First-principles data

r2SCAN run on MgNiAl₄ (space group Pmma), neutral v_{Al}, site 2f at 0.25 0.5 0.06, Al-rich finished: formation energy of the unrelaxed defect = 1.37 eV, net moment change = 0.0 μ_B
PBEsol run on LiCoNi₄Ga₂ (space group R-3m), (11-20) facet finished: γ_surf = 1.71 J/m^2
r2SCAN shifted to the HSE06 gap run on NaIn2GaF6 (space group Fm-3m) finished: photon energy hν at the 10 per micron onset of direct absorption = 4.34 eV, α_direct at λ = 589 nm = 0.00 per μm, ideal solar conversion efficiency of a 0.5 micron thick PV cell without phonon-assisted absorption = 0.0 %
r2SCAN with HSE06 band edges run on BaHfN₂ (space group P4/nmm), K_{Ba}, in the growth that favours it most finished: formation energy ΔEf with the Fermi level at the center of the bandgap = 0.98 eV
r2SCAN run on MgAu₅As (space group P4/mmm) finished: g(EF) = 0.32 per eV per atom
PBEsol run on CsNaBr₂ (space group P4/nmm), +1.5% biaxial strain in the (001) plane finished: conduction-band effective mass = 0.36 m0
r2SCAN+rVV10 run on cadmium diarsenide (space group P2₁/c) finished: occupation n_4d per Cd atom = 10, occupied Cd 4d band center relative to the valence band maximum = -8.92 eV, occupation n_4s per As atom = 1.7, occupied As 4s band center relative to the valence band maximum = -11.22 eV, occupation n_4p per As atom = 3.7, occupied As 4p band center relative to the valence band maximum = -3.31 eV
LDA run on manganese sulfide (space group I-4m2) finished: largest local magnetic moment (spin contribution) = 4.148 μ_B [observed: MnS (α, Fm-3m): ordered moment 5 μB (for Mn, 4.2 K)]